DFT results

When C14H8Hg2I4S6 (space group P-1) is calculated with HSE06+D3 (remark: doubtful: the cell may not be fully relaxed), the conventional cell volume (34 atoms) is 644.3 Å³ and the volume per atom is 18.95 Å³.

When tetragonal GaAl₂N₃ (space group I4̄m2) is calculated with PBE+D3(BJ), the conventional cell volume is 131.7 Å³ and the number of atoms in the cell is 12.

We ran revTPSS on tetragonal diiron arsenide (Fe₂As) (space group P4/nmm) and found that its conventional cell volume (6 atoms) is 73.50 Å³ and its volume per atom is 12.25 Å³.

We ran r2SCAN on In3Al3P5Bi (space group Cm) and found that its conventional cell volume is 593.6 Å³, its number of atoms in the cell is 24 and its volume per atom is 24.74 Å³.

When Zr2WRh (space group P4/mmm) is calculated with r2SCAN, the conventional cell volume (4 atoms) is 72.63 Å³.

When Al5GaSb6 (space group Cm) is calculated with r2SCAN, the conventional cell volume is 706.6 Å³ and the number of atoms in the cell is 24.

We ran r2SCAN+rVV10 on cubic TiIrP (space group F4̄3m) and found that its conventional cell volume (Z = 4) is 190.8 Å³.

When monoclinic Hf₄Ir₂Pd₂Sn₂SbAs (space group Pm) is calculated with r2SCAN, the conventional cell volume is 222.6 Å³ and the number of formula units Z is 1.

We ran HSE06 on rhombohedral Sc₃Ag₃VS₈ (space group R3̄m) (remark: doubtful) and found that its conventional cell volume (hexagonal axes) is 902.3 Å³ and its number of atoms in the cell is 45.

We ran PBE on trigonal Ag₂SnF₆ (space group P3̄1m) and found that its conventional cell volume is 147.1 Å³, its number of formula units Z is 1 and its volume per atom is 16.35 Å³.

When tetragonal Tl₂MgBr₂Cl₂ (space group I4/mmm) is calculated with r2SCAN+rVV10, the conventional cell volume is 399.7 Å³ and the number of atoms in the cell is 14.

We ran rigid-ion Morse (force field) on orthorhombic zirconium titanate (ZrTiO₄) (space group P2₁2₁2) and found that its conventional cell volume (12 atoms) is 138.3 Å³.